DFT results

At the r²SCAN+rVV10 level, silver manganese fluoride (AgMnF6) in P-1 (remark: the magnetic order is undecided) shows a maximum magnetic moment on an individual atom of 2.37 μB, a magnetization of 0.24 T and a FM stabilisation energy against the most favourable competing order of 1 meV per magnetic atom.

As measured, SnO2 (tetragonal, P42/mnm) has a band gap of 3.6 eV. At the r²SCAN+D3(BJ) level, SnO2 (tin(IV) oxide) in I-42d shows a calculated band gap E_g of 2.97 eV.